{"formula": "Fm-3m NbC(100) on Fm-3m PbS(100)", "xc": "r²SCAN+rVV10", "shortest interatomic distance across the interface [Å]": 2.93}